Calculated properties

1. cubic Zr₃TaN in Pm3̄m, #221: r²SCAN Poisson's ratio (Hill average) 0.272, longitudinal speed of sound in a polycrystal 5.702 km/s, transverse speed of sound in a polycrystal 3.191 km/s, elastic Debye temperature 402.3 K
2. TiIr4Pt in F-43m: PBEsol Poisson's ratio (Hill average) 0.336, longitudinal speed of sound in a polycrystal 4.851 km/s, transverse speed of sound in a polycrystal 2.411 km/s, elastic Debye temperature 323.5 K
3. WNi3 in Pm-3n: PBEsol Poisson's ratio (Hill average) 0.404, longitudinal speed of sound in a polycrystal 5.192 km/s, transverse speed of sound in a polycrystal 2.088 km/s, elastic Debye temperature 310.3 K